DFT results

r2SCAN gives ZnSrOSe (#36) a band center of the strongest IR absorption of 334 cm^-1, a band strength A of the most intense IR absorption of 360 km/mol, a ΣI_IR of 1680 km/mol and a frequency of the highest polar LO mode of 579 cm^-1. r2SCAN and HSE06 predicts that Ag2CuMgF6 (P21/c) has a band center of the strongest IR absorption of 513 cm^-1, a band strength A of the most intense IR absorption of 329 km/mol, a ΣI_IR of 2265 km/mol and a frequency of the highest polar LO mode of 581 cm^-1. r2SCAN predicts that Li₂VO₆P (#33) has a band center of the strongest IR absorption of 1109 cm^-1, a band strength A of the most intense IR absorption of 715 km/mol, a ΣI_IR of 6980 km/mol and a frequency of the highest polar LO mode of 1180 cm^-1. r2SCAN and HSE06 predicts that AgCO₃ (#15) has a band center of the strongest IR absorption of 1305 cm^-1, a band strength A of the most intense IR absorption of 3364 km/mol, a ΣI_IR of 6605 km/mol and a frequency of the highest polar LO mode of 1508 cm^-1. r2SCAN predicts that TaIrSr₂O₆ (#12) has a band center of the strongest IR absorption of 602 cm^-1, a band strength A of the most intense IR absorption of 2508 km/mol, a ΣI_IR of 11501 km/mol and a frequency of the highest polar LO mode of 766 cm^-1. r2SCAN+rVV10 and r2SCAN gives Ga₂BaAs₂ (#14) a band center of the strongest IR absorption of 158 cm^-1, a band strength A of the most intense IR absorption of 284 km/mol, a ΣI_IR of 1225 km/mol and a frequency of the highest polar LO mode of 255 cm^-1. r2SCAN+U and HSE06 gives WCr₂F₈ (#2) a band center of the strongest IR absorption of 505 cm^-1, a band strength A of the most intense IR absorption of 873 km/mol, a ΣI_IR of 3392 km/mol and a frequency of the highest polar LO mode of 640 cm^-1. r2SCAN predicts that ZnBa₂O₃ (#15) has a band center of the strongest IR absorption of 251 cm^-1, a band strength A of the most intense IR absorption of 679 km/mol, a ΣI_IR of 3718 km/mol and a frequency of the highest polar LO mode of 613 cm^-1. r2SCAN gives CaWO4 (I41/a) a band center of the strongest IR absorption of 794 cm^-1, a band strength A of the most intense IR absorption of 1835 km/mol, a ΣI_IR of 4108 km/mol and a frequency of the highest polar LO mode of 903 cm^-1. r2SCAN gives Na₂HPO₄·H₂O (#2) a band center of the strongest IR absorption of 3052 cm^-1, a band strength A of the most intense IR absorption of 2281 km/mol, a ΣI_IR of 8320 km/mol and a frequency of the highest polar LO mode of 3518 cm^-1. r2SCAN predicts that CrLiRbO₄ (#159) has a band center of the strongest IR absorption of 919 cm^-1, a band strength A of the most intense IR absorption of 974 km/mol, a ΣI_IR of 3351 km/mol and a frequency of the highest polar LO mode of 993 cm^-1. r2SCAN+rVV10 and r2SCAN predicts that Sn₃CaS₄ (#6) has a band center of the strongest IR absorption of 125 cm^-1, a band strength A of the most intense IR absorption of 1362 km/mol, a ΣI_IR of 6558 km/mol and a frequency of the highest polar LO mode of 286 cm^-1. r2SCAN gives BaCO₃ (#160) a band center of the strongest IR absorption of 1412 cm^-1, a band strength A of the most intense IR absorption of 2855 km/mol, a ΣI_IR of 3506 km/mol and a frequency of the highest polar LO mode of 1525 cm^-1. r2SCAN gives IrMnTiGe (#216) a band center of the strongest IR absorption of 265 cm^-1, a band strength A of the most intense IR absorption of 3261 km/mol, a ΣI_IR of 4576 km/mol and a frequency of the highest polar LO mode of 346 cm^-1. r2SCAN+rVV10 and r2SCAN predicts that NbAu₃Te₂Se₂ (#35) has a band center of the strongest IR absorption of 273 cm^-1, a band strength A of the most intense IR absorption of 57.9 km/mol, a ΣI_IR of 182 km/mol and a frequency of the highest polar LO mode of 275 cm^-1. r2SCAN+U and HSE06 gives AgNiF5 (C2/c) a band center of the strongest IR absorption of 535 cm^-1, a band strength A of the most intense IR absorption of 425 km/mol, a ΣI_IR of 1290 km/mol and a frequency of the highest polar LO mode of 619 cm^-1.